Simulation summary

According to r2SCAN, Ni5IrGe2 [Pbam] has a Ni 3d electron count per atom (filled states) of 8.8, a normalized first moment of the occupied Ni 3d projected density of states about EF of -2.06 eV, an Ir 5d electron count per atom (filled states) of 8.1, a normalized first moment of the occupied Ir 5d projected density of states about EF of -3.41 eV, a Ge 4s electron count per atom (filled states) of 1.5 and a normalized first moment of the occupied Ge 4s projected density of states about EF of -9.84 eV.
At the r2SCAN level, Rh2Sn3Pb [Fmm2] (at 12 GPa) shows a wavenumber of the lowest-lying optical phonon at the Brillouin zone centre (negative if imaginary) of 92.34 cm^-1.
At the HISS level, RuRh2Al3 [P-3m1] (on the lattice of RuNi2Al3) shows an average DOS within approximately ±0.2 eV of the Fermi level of 0.141 states/eV per atom.
At the r2SCAN level, HfPN3 [C2/c] shows a B/G of 1.80, a longitudinal sound velocity vL of 6.94 km/s, a vt of 3.92 km/s, an average sound speed v_avg of 4.36 km/s, a Debye temperature of 588 K and a minimum lattice thermal conductivity of 1.7 W m-1 K-1.
At the r2SCAN level, Sr11In3Ga4 [Fm-3m] shows a vibrational free energy at 50 K of 15 meV/atom, a vibrational free energy at 100 K of 6 meV/atom, a vibrational free energy at 200 K of -26 meV/atom, a vibrational free energy at 298 K of -70 meV/atom, a vibrational free energy at 600 K of -250 meV/atom and a vibrational free energy at 1000 K of -550 meV/atom.
At the r2SCAN level, ordered Sr0.5Ca0.5NiH3 [P4/mmm] shows a width of the transparency window above the lowest plasmon of 0.09 eV, a hyperbolic bandwidth of 0.00 eV, a chroma C* of 17, a L* of 44, an a* of -1 and a b* of -17.
According to HSE06, the (11-20) surface plane of InSbSnS [R3m] (9.5 Å film) has a theoretical lowest direct band-gap energy E_dir of 1.209 eV.
According to PBEsol, Sn3InO [Pm-3m] (-1% biaxial strain in the (001) plane) has a wavenumber of the lowest-lying optical phonon at the Brillouin zone centre (negative if imaginary) of -175.4 cm^-1.
At the HSE06 level, TlHgRuCl6 [C2] shows a largest absolute integrated magnetization in any Ru atomic sphere of 0.75 μB.
According to r2SCAN, LaCoAl [Pnma] has an electronic density of states at the Fermi level N(EF) of 0.68 per eV per atom.
According to PET-OMat-S (machine-learned potential), a Ge dopant on a Sb site (GeSb) (site 1 of 2) in ordered InAs0.5Sb0.5 [P1] (1 in 8) has a substitution energy of 0.7 eV.
According to r2SCAN, TaW3Mo8 [Immm] has a Ta 5d electron count per atom (filled states) of 3.9, a normalized first moment of the occupied Ta 5d projected density of states about EF of -2.73 eV, a W 5d electron count per atom (filled states) of 4.8, a normalized first moment of the occupied W 5d projected density of states about EF of -3.02 eV, a Mo 4d electron count per atom (filled states) of 5.2 and a normalized first moment of the occupied Mo 4d projected density of states about EF of -2.91 eV.
According to r2SCAN with spin-orbit coupling, SbSe [P-3m1] has a signed inversion gap at the r2SCAN level (positive if normal, negative if inverted) of -0.35 eV.
At the r2SCAN level, Na2HgO2 [I4/mmm] shows an εs of 6.
At the r2SCAN level, La3RhPt [P21/m] shows a C44 of 22.9 GPa, a C55 of 18.9 GPa, a C66 of 12.1 GPa, a C15 of -0.4 GPa, a C25 of -3.5 GPa and a C35 of 4.1 GPa.
At the BEEF-vdW level, ordered Ge2ZnO2Br1.5Cl0.5 [P1] (at 8 GPa) shows a theoretical band gap of 2.1 eV.